Simulation summary

According to DFT-r2SCAN, RbKCdO2 (space group I4mm) has a m* of holes parallel to the (001) plane of 2.6 mₑ and an effective mass of holes in the c direction of 7.3 mₑ.
At the DFT-r2SCAN level, Ni20Ga3B6 (nickel gallium boride) (space group Fm-3m, cubic) shows a reflectance dip wavelength of 450 nm and a R at the reflectance dip of 43 %.
At the r2SCAN+rVV10 level, Cu2MgSiTe3S (space group Cm) shows a calculated band gap Eg of 1.2 eV.
At the DFT-r2SCAN level, LaPd2SnAs (lanthanum palladium tin arsenide) (space group P4/nmm, tetragonal) shows a main component Vzz of the EFG tensor at As of -9.53 ×10²¹ V/m², an As-site field-gradient asymmetry parameter of 0.00, an As quadrupolar coupling constant CQ (absolute value) of 71.7 MHz and a highest NQR transition frequency for As of 35.8 MHz.
According to DFT-PBEsol, Hg2CdZnO4 (space group I-42m) has an enthalpy of formation of -0.7 eV per atom.
At the DFT-HSE06 level, electrons in Li3DySb2 (lithium dysprosium antimonide) (space group P-3m1, trigonal) shows a S at carrier concentration 1e+18 cm⁻³ and T = 300 K of -155 μV K⁻¹, a S at carrier concentration 1e+19 cm⁻³ and T = 300 K of -269 μV K⁻¹, a S at carrier concentration 1e+20 cm⁻³ and T = 300 K of -111 μV K⁻¹ and a S at carrier concentration 1e+21 cm⁻³ and T = 300 K of -37 μV K⁻¹.
According to DFT-r2SCAN, intermetallic Sc2Ir3Ga5 (space group Cmc21, orthorhombic) has a plasma frequency of 3.04 eV, a square root of the mean-square Fermi velocity of 3.71 ×10⁵ m/s, a ρ0λ product of 21.3 ×10⁻¹⁶ Ω m², a ħω_p,min of 1.72 eV, a maximum plasma frequency of 4.27 eV and a product of resistivity and electron mean free path along the most favourable axis of 11.5 ×10⁻¹⁶ Ω m².
According to DFT-HSE06, lead metatantalate (space group P-31m, trigonal) has a density ρ of 8.382 g/cm³, an average nearest-neighbor distance of 2.053 Å, a length of lattice vector a of 5.326 Å, a lattice parameter c of 5.363 Å and an avg. NN distance at the Ta site (6 neighbors) of 1.986 Å.
According to rVV10, a sheet of AgCuS6 (silver copper sulfide) (space group C2/m, monoclinic) (2L) (remark: doubtful: the cells may differ in a second way, such as a distortion that only some of them made, so their differences needn't come from the stated change) has a cleavage energy of 0.4 J/m^2.
At the rigid-ion Morse (force field) level, tristrontium aluminate (space group I4/mmm, tetragonal) ((001) in-plane biaxial strain of -0.8%) shows a V/N of 13 Å³ per atom.
According to DFT-r2SCAN, the (110) surface of Lu2InSi2 (space group Pbam) has a vacuum work function of 3.7 eV.
According to r2SCAN+rVV10, Pt(100) on BiOF(001) has a shortest interfacial contact distance of 2.38 Å and a dipole-induced potential shift at the interface of 0.927 eV.
At the DFT-r2SCAN level, a (0001)-oriented surface of Ti2TaAu2N2 (titanium tantalum gold nitride) (space group P63/mmc, hexagonal) shows a ΔE_ads of undissociated H2O at the r²SCAN level of -0.26 eV.
According to DFT-r2SCAN, HfAuIn (space group P63mc) has a density ρ of 13.10 g/cm³, a signed distance to the hull of all other phases (positive above) of 98 meV/atom, a cohesive energy (E_coh) of 4.49 eV per atom and a N(EF) of 0.20 per eV per atom.
At the HSE06 + spin-orbit coupling level, electrons in Zn(NO3)2·2H2O (space group P21/c, monoclinic) (remark: The electrons are so heavy that they may hop rather than move in bands, which the calculation assumes) shows a S at carrier concentration 1e+18 cm⁻³ and T = 900 K of -821 μV K⁻¹, a S at carrier concentration 1e+19 cm⁻³ and T = 900 K of -622 μV K⁻¹, a S at carrier concentration 1e+20 cm⁻³ and T = 900 K of -424 μV K⁻¹ and a S at carrier concentration 1e+21 cm⁻³ and T = 900 K of -223 μV K⁻¹.
At the r2SCAN+U shifted to the HSE06 gap level, Li6CoFe(CO3)2(PO4)2 (space group Pm) shows a direct-transition absorption onset at α = 1 × 10⁴ cm⁻¹ of 5.55 eV, a calculated E_onset − Eg of 2.15 eV, a direct-transition absorption onset at α = 10 × 10⁴ cm⁻¹ of 6.65 eV, an α_dir(589 nm) of 0.00 per μm and a η_max of an ideal 0.5 μm thick solar cell (direct transitions only) of 0.0 %.
At the DFT-r2SCAN level, Ag2AuAl (space group C2/m) shows a nearest-neighbour Ag–Al distance of 2.72 Å and a nearest-neighbour Au–Al distance of 2.77 Å.
At the GW (G0W0 from r2SCAN) level, SrAg2GeSe2S2 (space group C2, monoclinic) shows a quasiparticle renormalization factor Z at the VBM of 0.77 and a Z(CBM) of 0.80.
At the DFT-r2SCAN level, intermetallic CaZrIr2 (space group P4/mmm, tetragonal) shows a real part of the dielectric function at 633 nm of -5.2 and a dielectric loss factor ε″ at 633 nm wavelength of 14.
At the DFT-r2SCAN level, intermetallic Hf2MnAu (space group P4/mmm, tetragonal) shows a magnetic moment of 0.0 μB per atom.
According to DFT-r2SCAN, AgFe2SbTe4 (space group Fmm2, orthorhombic) (remark: not the ground state) has a length of lattice vector a of 8.991 Å, a unit-cell parameter b of 8.994 Å, a lattice parameter c of 12.65 Å, a density ρ of 5.532 g/cm³ and an average nearest-neighbor distance of 2.697 Å.
At the DFT-r2SCAN level, La2Rh3AuSb4 (lanthanum rhodium gold antimonide) (space group P-4m2, tetragonal) shows a product of resistivity and electron mean free path along the least favourable axis of 48.7 ×10⁻¹⁶ Ω m².
According to r2SCAN+rVV10, Cs2TaI4Br2 (space group C2/m, monoclinic) has an electron band mass of 1.60 mₑ.
At the r2SCAN + spin-orbit coupling level, BaPtS2 (space group Cmcm) (remark: The undoped crystal's own electrons and holes change the coefficient by 10 μV/K or more up to 10¹⁹ per cm³ at 300 K, up to 10²⁰ at 600 K and up to 10²⁰ at 900 K, and the second set's often at heavier doping and lower temperature too. Those values, of which some even have their sign reversed, hang on the gap, and on giving electrons and holes the same relaxation time. r2SCAN usually makes a gap too narrow. HSE06 gives these bands a gap of 0.92 eV) shows an undoped thermopower S at room temperature with relaxation time inversely proportional to the DOS of -312 μV K⁻¹, an undoped thermopower S at 600 K with relaxation time inversely proportional to the DOS of -120 μV K⁻¹ and an undoped thermopower S at 900 K with relaxation time inversely proportional to the DOS of -36 μV K⁻¹.
At the DFT-r2SCAN level, lead zirconate (space group P21/c, monoclinic) shows an elastic constant C44 of 50.2 GPa, an elastic constant C55 of 45.3 GPa, an elastic constant C66 of 46.0 GPa, an elastic constant C15 of 17.6 GPa, an elastic constant C25 of -5.7 GPa and an elastic constant C35 of -14.1 GPa.
According to DFT-PBEsol, ScNi2Si3 (scandium nickel silicide) (space group I4/mmm, tetragonal) has a magnetic moment of 0.0 μB per atom.
According to DFT-r2SCAN, Ge3O4 (space group Pbam, orthorhombic) (at T = 300 K) has an a-axis lattice thermal conductivity of 7.1 W/m-K, a lattice thermal conductivity along the b axis of 4.3 W/m-K and a κL along c of 21 W/m-K.
According to DFT-r2SCAN, SrMo2O4 (space group P42/mmc) has a V/N of 16 Å³ per atom.
According to DFT-HSE06, an O-site vacancy (V_O) in TiSnO4 (titanium tin oxide) (space group I41md, tetragonal) (Wyckoff position 8b at (0, 0.2, 0.24)) (remark: further charges may be stable) has a (+2/0) defect level above the top of the valence band of 2.74 eV and a (+2/0) defect level below the bottom of the conduction band of 0.70 eV.
According to PET-MAD-S 1.6 (machine-learned potential), Mg3WN3 (magnesium tungsten nitride) (space group Cmcm, orthorhombic) has an enthalpy of formation of -0.8 eV per atom.
At the DFT-r2SCAN level, Hf2TiS5Se (space group Cm, monoclinic) (ε_[100] = +3%, uniaxial) shows a calculated band gap Eg of 0.7 eV.
According to r2SCAN+rVV10, ZnLaNi2As2 (zinc lanthanum nickel arsenide) (space group P-3m1, trigonal) (lattice parameters set to MgLaNi2As2 values) has an electronic DOS in a window of about ±0.2 eV centered on the Fermi energy of 0.627 states/eV per atom.